Calculated properties

* orthorhombic BaGe (space group No. 63): r2SCAN with spin–orbit coupling (remark: The undoped crystal's own electrons and holes change the coefficient by 10 μV/K or more up to 10²⁰ per cm³ at 300 K, up to 10²¹ at 600 K and up to 10²¹ at 900 K, and the second set's often at heavier doping and lower temperature too. Those values, of which some even have their sign reversed, hang on the overlap, and on giving electrons and holes the same relaxation time. r2SCAN can close a real gap. HSE06 gives these bands no gap) undoped conductivity over relaxation time (c, 300 K) 130 ×10¹⁸ per Ω m s, undoped conductivity over relaxation time (c, 600 K) 140 ×10¹⁸ per Ω m s, undoped conductivity over relaxation time (c, 900 K) 140 ×10¹⁸ per Ω m s
* n = 2 Ruddlesden–Popper Ba$_{3}$Hf$_{2}$S$_{7}$: HSE06 with spin–orbit coupling undoped conductivity over relaxation time (900 K) 0.0013 ×10¹⁸ per Ω m s
* monoclinic Ca$_{4}$Ni$_{3}$C$_{5}$ (space group No. 12): r2SCAN with spin–orbit coupling (remark: The undoped crystal's own electrons and holes change the coefficient by 10 μV/K or more up to 10²¹ per cm³ at 300 K, up to 10²¹ at 600 K and up to 10²¹ at 900 K, and the second set's often at heavier doping and lower temperature too. Those values, of which some even have their sign reversed, hang on the overlap, and on giving electrons and holes the same relaxation time. r2SCAN can close a real gap. HSE06 gives these bands no gap) undoped conductivity over relaxation time (third, 300 K) 19 ×10¹⁸ per Ω m s, undoped conductivity over relaxation time (third, 600 K) 19 ×10¹⁸ per Ω m s, undoped conductivity over relaxation time (third, 900 K) 20 ×10¹⁸ per Ω m s
* orthorhombic Cu$_{2}$CdSiTe$_{2}$S$_{2}$ (space group No. 42): r2SCAN with spin–orbit coupling (remark: The undoped crystal's own electrons and holes change the coefficient by 10 μV/K or more up to 10¹⁸ per cm³ at 600 K and up to 10¹⁹ at 900 K, and the second set's often at heavier doping and lower temperature too. Those values, of which some even have their sign reversed, hang on the gap, and on giving electrons and holes the same relaxation time. r2SCAN usually makes a gap too narrow. HSE06 gives these bands a gap of 1.14 eV) undoped conductivity over relaxation time (a, 600 K) 0.021 ×10¹⁸ per Ω m s, undoped conductivity over relaxation time (a, 900 K) 0.34 ×10¹⁸ per Ω m s, undoped conductivity over relaxation time (b, 600 K) 0.0099 ×10¹⁸ per Ω m s, undoped conductivity over relaxation time (b, 900 K) 0.15 ×10¹⁸ per Ω m s, undoped conductivity over relaxation time (c, 600 K) 0.0092 ×10¹⁸ per Ω m s, undoped conductivity over relaxation time (c, 900 K) 0.14 ×10¹⁸ per Ω m s
* chalcopyrite In$_{0.5}$Ga$_{0.5}$P (space group No. 122): r2SCAN with spin–orbit coupling undoped conductivity over relaxation time (900 K) 0.00032 ×10¹⁸ per Ω m s
* rhombohedral InGaAsP (space group No. 160): HSE06 with spin–orbit coupling undoped conductivity over relaxation time (300 K) 5.2e-06 ×10¹⁸ per Ω m s, undoped conductivity over relaxation time (600 K) 0.0058 ×10¹⁸ per Ω m s, undoped conductivity over relaxation time (900 K) 0.081 ×10¹⁸ per Ω m s
* HfPtGe (space group Pnma): r2SCAN with spin–orbit coupling (remark: The undoped crystal's own electrons and holes change the coefficient by 10 μV/K or more up to 10²⁰ per cm³ at 300 K, up to 10²¹ at 600 K and up to 10²¹ at 900 K, and the second set's often at heavier doping and lower temperature too. Those values, of which some even have their sign reversed, hang on the overlap, and on giving electrons and holes the same relaxation time. HSE06 gives these bands no gap) undoped conductivity over relaxation time (300 K) 13 ×10¹⁸ per Ω m s, undoped conductivity over relaxation time (600 K) 18 ×10¹⁸ per Ω m s, undoped conductivity over relaxation time (900 K) 24 ×10¹⁸ per Ω m s
* monoclinic Cd$_{2}$Sn$_{2}$AsP$_{3}$ (space group No. 5): HSE06 with spin–orbit coupling undoped conductivity over relaxation time (best conducting, 600 K) 0.00020 ×10¹⁸ per Ω m s, undoped conductivity over relaxation time (best conducting, 900 K) 0.0097 ×10¹⁸ per Ω m s, undoped conductivity over relaxation time (second, 600 K) 0.00018 ×10¹⁸ per Ω m s, undoped conductivity over relaxation time (second, 900 K) 0.0092 ×10¹⁸ per Ω m s, undoped conductivity over relaxation time (third, 600 K) 0.00018 ×10¹⁸ per Ω m s, undoped conductivity over relaxation time (third, 900 K) 0.0089 ×10¹⁸ per Ω m s